r²SCAN predicts that Zn4Pd2Zr3 (space group Cccm) has a ΔH_f of -0.48 eV/atom.
r2SCAN+U+rVV10 predicts that VScRbBr6 (space group P-31c) has an absolute value of eQV_zz/h at the scandium nucleus of 0.142 MHz, a highest nuclear quadrupole resonance frequency of scandium of 0.031 MHz, a V_zz at the V nucleus of -0.027 ×10²¹ V/m², an EFG asymmetry (V) of 0.00, an absolute value of eQV_zz/h at the vanadium nucleus of 0.034 MHz and a highest nuclear quadrupole resonance frequency of vanadium of 0.007 MHz.
r2SCAN with HSE06's shift predicts that a-AlSiHfOx (Al:Si:Hf = 62:29:9) (remark: a learned potential made the glass) has a calculated Tauc gap of 6.036 eV and a refractive index n at λ = 633 nm of 1.647.
r2SCAN+rVV10 gives the orthorhombic PdSi(111)/cubic ZnTe(110) interface a smallest cross-interface atomic separation of 2.48 Å and an interfacial dipole shift of -0.123 eV.
HSE06 predicts that interstitial Li in ferroelectric NbLiO3 (remark: further charges may be stable) has a zero-phonon line for hole capture in charge state 0 of 4.42 eV, a relaxation energy for hole capture in charge state 0 of 0.65 eV, an average phonon energy for hole capture in charge state 0 of 86 meV, a Huang–Rhys factor S (lower bound, hole capture, q = 0) of 7.5, a classical hole capture barrier (q = 0) of 5.51 eV and a peak emission energy E_em for hole capture at charge 0 (if radiative) of 3.78 eV.
r²SCAN predicts that BeCdSe2 (space group Pna21) has a theoretical density of 5.22 g/cm^3, a ΔE vs. competing phases of 26 meV per atom and a cohesive energy E_c of 3.31 eV/atom.
r²SCAN gives Ru4CdPb3O14 (space group R-3m) an orientationally averaged coefficient of linear thermal expansion α_L at room temperature from fully quasiharmonic r²SCAN calculations of 9.7 ppm/°C and a percentage of the positive CTE contribution offset by negative-Grüneisen modes at room temperature (r2SCAN) of 0.00 %.
r²SCAN predicts that CrHfGe (space group P-62m) has a shear modulus G of 94 GPa and an E of 229 GPa.
r2SCAN+rVV10 predicts that OsHCl6 (space group P-1) has an Os-projected spin moment magnitude from a calculation with spin-orbit coupling of 1.41 Bohr magnetons.
r²SCAN gives SrB4S7 (space group Pmn21) a stiffness coefficient c44 of 46.0 GPa, a stiffness coefficient c55 of 56.0 GPa and a stiffness coefficient c66 of 54.9 GPa.
r2SCAN+rVV10 shifted to the HSE06 gap predicts that C10H24Ga2I6P2 (space group P-1) has a refractive index at 589 nm for light polarized at 14° to a of 1.84, an index of refraction at 35° to the b-axis for a wavelength of 589 nm of 1.93 and an index of refraction at 589 nm for light polarized 32° from the c-axis of 1.95.
r²SCAN predicts that InAl3N4 (space group Cm) has a Froehlich coupling parameter of the electron polaron of 0.596, a binding energy of the electron polaron of 59 meV, an electron polaron effective mass of 0.29 m0 and an average LO phonon energy of 97 meV.
r²SCAN gives Cr4Cu3Se8 (space group Imm2) a volume of 19.5 Å^3/atom.
r²SCAN predicts that Sc3Y (space group Cmcm) has a maximum local magnetic moment of 0.50 Bohr magnetons, a magnetization of 0.00 T, a magnitude of the spin polarization at the Fermi level of 0.00 % and an energy change from FM to the most stable non-FM ordering of -8 meV per magnetic atom.
vdW-DF-cx predicts that PbPt2Ti2Si (space group R3m) has a calculated band-gap energy of 0.68 eV.
r²SCAN predicts that GeNb2O6 (space group R3) (remark: signs depend on the cell's orientation) has a NLO coefficient d22 of -4.16 pm/V, a NLO coefficient d31 of 2.80 pm/V, a NLO coefficient d33 of -2.16 pm/V and a NLO coefficient d11 of 0.02 pm/V.
r2SCAN+rVV10 predicts that Fm-3m CaF2(111) on Pnma BaCu2S2(101) has a work of separation (WoS) of 0.881 J m⁻², a smallest cross-interface atomic separation of 2.30 Å and an interfacial dipole shift of -1.17 eV.
r²SCAN gives Bi2SrF11 (space group Ibam) a density of states at the Fermi energy including spin-orbit interaction of 0.24 per eV per atom.
r2SCAN+U predicts that USrCsBr6 (space group P-31c) has a fully spin-polarised energy range at the top of the valence band of 2.59 eV and an opposite-spin conduction band edge above the CBM of 0.37 eV.
PBEsol gives SrLaPd2As2 (space group P-3m1) a ρ(300 K) of 22.4 micro-ohm cm.
r2SCAN+U gives TaTiCoO6 (space group P42nm) an absolute value of eQV_zz/h at the titanium nucleus of 11.6 MHz, a highest nuclear quadrupole resonance frequency of titanium of 2.31 MHz, a V_zz at the Ta nucleus of -16.0 ×10²¹ V/m², an EFG asymmetry (Ta) of 0.44, an absolute value of eQV_zz/h at the tantalum nucleus of 1225 MHz and a highest nuclear quadrupole resonance frequency of tantalum of 257 MHz.
PBEsol gives PuK2Cl6 (space group C2/m) a ΔH_f of -1.94 eV/atom.
r2SCAN+rVV10 gives I4/mmm MoSi2(101) on P63mc InN(10-10) a smallest cross-interface atomic separation of 1.70 Å and an interfacial dipole shift of 0.519 eV.
r2SCAN+rVV10 gives NpTe3 (space group Cmcm) a density of states at the Fermi energy including spin-orbit interaction of 0.36 per eV per atom.